DFT results

When Ta2O5 (C2/m) (at 600 K) is calculated with r2SCAN, the frequency below which heat is carried (50%) is 95 cm-1 and the frequency below which heat is carried (90%) is 381 cm-1. When orthorhombic CaGe2O5 (T/K = 300) is calculated with r2SCAN, the frequency below which heat is carried (50%) is 79 cm-1 and the frequency below which heat is carried (90%) is 196 cm-1. We ran r²SCAN+U on barium manganese niobate (Ba3MnNb2O9) (No. 164) (T/K = 600) and found that its frequency below which heat is carried (50%) is 68 cm-1 and its frequency below which heat is carried (90%) is 295 cm-1. When In2 Se2 Te1 (No. 12) (T/K = 300) is calculated with r²SCAN+rVV10, the frequency below which heat is carried (50%) is 35 cm-1 and the frequency below which heat is carried (90%) is 74 cm-1. We ran r²SCAN+rVV10 on PdBr2 (C2/c) (at 300 K) and found that its frequency below which heat is carried (50%) is 69 cm-1 and its frequency below which heat is carried (90%) is 111 cm-1. When TlNbOBr4 (C2) (at 300 K) is calculated with r²SCAN+rVV10, the frequency below which heat is carried (50%) is 163 cm-1 and the frequency below which heat is carried (90%) is 809 cm-1. When Ba2AlH7 (barium aluminum hydride) (No. 15) (T/K = 300) is calculated with r2SCAN, the frequency below which heat is carried (50%) is 43 cm-1 and the frequency below which heat is carried (90%) is 81 cm-1. When Cs3In2Cl9 (cesium indium chloride) (No. 167) (T/K = 300) is calculated with r²SCAN+rVV10, the frequency below which heat is carried (50%) is 25 cm-1 and the frequency below which heat is carried (90%) is 61 cm-1. We ran r2SCAN on Ba3HfZr2O9 (barium hafnium zirconium oxide) (No. 164) (T/K = 300) and found that its frequency below which heat is carried (50%) is 100 cm-1 and its frequency below which heat is carried (90%) is 291 cm-1. We ran r²SCAN+U on rhombohedral iron trifluoride (T/K = 600) and found that its frequency below which heat is carried (50%) is 85 cm-1 and its frequency below which heat is carried (90%) is 335 cm-1. When ordered Hf0.5Zr0.5O2 (No. 2) (T/K = 300) is calculated with r2SCAN, the frequency below which heat is carried (50%) is 79 cm-1 and the frequency below which heat is carried (90%) is 274 cm-1. When triclinic niobium trisulfide (T/K = 600) is calculated with r²SCAN+rVV10, the frequency below which heat is carried (50%) is 60 cm-1 and the frequency below which heat is carried (90%) is 141 cm-1. We ran r²SCAN+rVV10 on CaSn2Te3 (Immm) (at 300 K) and found that its frequency below which heat is carried (50%) is 51 cm-1 and its frequency below which heat is carried (90%) is 91 cm-1. When MgIn2VO6 (magnesium indium vanadium oxide) (No. 1) (T/K = 600) is calculated with r²SCAN+U, the frequency below which heat is carried (50%) is 60 cm-1 and the frequency below which heat is carried (90%) is 132 cm-1. We ran r2SCAN on ordered Cd0.5Zn0.5Se0.5S0.5 (No. 160) (T/K = 300) and found that its frequency below which heat is carried (50%) is 31 cm-1 and its frequency below which heat is carried (90%) is 83 cm-1. When potassium hexafluoroplatinate(IV) (K2PtF6) (No. 164) (T/K = 300) is calculated with r2SCAN, the frequency below which heat is carried (50%) is 46 cm-1 and the frequency below which heat is carried (90%) is 216 cm-1. We ran r²SCAN+rVV10 on zinc-blende InP (F-43m) (at 600 K) and found that its frequency below which heat is carried (50%) is 49 cm-1 and its frequency below which heat is carried (90%) is 93 cm-1. When Co2MnSe4 (C2/m) (at 300 K) is calculated with r2SCAN, the frequency below which heat is carried (50%) is 67 cm-1 and the frequency below which heat is carried (90%) is 141 cm-1. We ran r²SCAN+rVV10 on defect chalcopyrite HgAl2Te4 (T/K = 600) and found that its frequency below which heat is carried (50%) is 21 cm-1 and its frequency below which heat is carried (90%) is 67 cm-1. When Al1 B4 Bi1 Ga2 O12 (No. 5) (T/K = 300) is calculated with r2SCAN, the frequency below which heat is carried (50%) is 75 cm-1 and the frequency below which heat is carried (90%) is 220 cm-1. When Cr2 Mn1 S2 Se2 (No. 216) (T/K = 300) is calculated with r2SCAN, the frequency below which heat is carried (50%) is 44 cm-1 and the frequency below which heat is carried (90%) is 101 cm-1. When aluminium oxychloride (AlOCl) (No. 29) (T/K = 600) is calculated with r²SCAN+rVV10, the frequency below which heat is carried (50%) is 272 cm-1 and the frequency below which heat is carried (90%) is 444 cm-1. When Sr2MnWO6 (strontium manganese tungsten oxide) (No. 14) (T/K = 300) is calculated with r²SCAN+U, the frequency below which heat is carried (50%) is 56 cm-1 and the frequency below which heat is carried (90%) is 240 cm-1. We ran r2SCAN on dichromium nitride (Cr2N) (No. 162) (T/K = 300) and found that its frequency below which heat is carried (50%) is 125 cm-1 and its frequency below which heat is carried (90%) is 211 cm-1.